Computed values

MgMn₃Se₄ in #31 by r2SCAN+rVV10 => calculated least direct gap 2.49 eV
FeCo2B in Pnma by r²SCAN => mean on site force constant (Fe) 165 N/m, mean on site force constant (Co) 201 N/m, mean on site force constant (B) 172 N/m
RaMnSbF in P4/nmm by r2SCAN+rVV10 => mean Bader basin volume (Ra) 29.4 Å³, mean Bader basin volume (Mn) 16.6 Å³, mean Bader basin volume (Sb) 40.9 Å³, mean Bader basin volume (F) 15.7 Å³
La₂Ni₄InSi₃ in #115 by PBEsol+DMFT => largest lasting moment of a d shell in the paramagnet 0.083 μB, largest instantaneous moment of a d shell 1.002 μB, mass enhancement of the quasiparticles 1.183
Be₈Cd₈Si₁₆As₃₁P in #1 by r2SCANh => volume 21.2 Å³/atom
InSe in Pnnm by r²SCAN => density 5.81 g/cm³, energy above competing phases 36 meV/atom, cohesive energy 3.11 eV/atom [measured: InSe (phase not stated): density = 5.55 g/cm³]
Y1.5Sc0.5O3 in Ia-3, random alloy by HSE06 => calculated band gap with spin-orbit coupling 5.69 eV, calculated least direct gap 5.75 eV
petedunnite (CaZnSi2O6) in C2/c by r²SCAN => formation energy -2.87 eV/atom
Sc4Ru2RhIn in R-3m by r²SCAN => resistivity times mean free path along worst axis 13.8 ×10⁻¹⁶ Ω m²
NiPd₄Pt₃ in #139 by HSE06 => calculated band gap 0.00 eV
Cr3Ti(PO4)6 in P1 by r2SCAN+U => bulk modulus 60 GPa
Ba4Ag8SnBiAs6 in I-42m by PBEsol => volume 23.5 Å³/atom